DFT results

Hg24Zn7PdSe32 (C2)
functional: r2SCAN
magnetic moment: 0.00 μB/formula unit

As2Ga4GeSe (I-42m, No. 121)
functional: r2SCAN+rVV10
net magnetic moment: 0.00 μB/formula unit

KCrCl3 (Pnma)
functional: PBE
net magnetic moment: 0.00 μB per formula unit

ScTh3 (Pm-3m, No. 221)
functional: r2SCAN
total magnetic moment per formula unit: 0.00 μB

Gd2O5Re (P4/n, No. 85)
functional: r2SCAN
magnetic moment per formula unit: 0.00 μB

C14H20MnN2O10 (P-1)
functional: PBEsol+SOC
total magnetic moment: 5.00 μB/formula unit

Li6MgSn2 (P-3m1, No. 164)
functional: r2SCAN
total magnetic moment: 0.00 μB per formula unit

Ca3LaO4 (C2/m, No. 12)
functional: r2SCAN
net magnetic moment: 0.00 μB per formula unit

Heusler GaMnRu2 (Fm-3m, No. 225)
functional: revPBE
remark: in its own antiferromagnetic order
total magnetic moment per formula unit: 0.00 μB

MnGa3 (P42/mnm)
functional: r2SCAN
magnetic moment: 0.00 μB per formula unit

LaCo2As2 (I4/mmm)
functional: PBE
total spin moment per formula unit: 1.67 μB

As3O6Sb (P2_13, No. 198)
functional: HSE06
M_tot per f.u.: 0.00 μ_B